Simulation summary

- a-SiO$_2$/a-HfO$_2$ heterostructure with a ternary oxide interlayer of 75 cation% Ba and 25 cation% Y: r²SCAN (remark: a learned potential made the glass) added stack thickness Δt 2.96 angstrom, energy per cation with respect to the bulk crystalline oxide -1.12 eV
- a-SiO$_2$/a-HfO$_2$ heterostructure with a ternary oxide interlayer of 75 cation% Cs and 25 cation% Pa: r²SCAN (remark: a learned potential made the glass) added stack thickness Δt 3.81 angstrom, energy per cation with respect to the bulk crystalline oxide -1.34 eV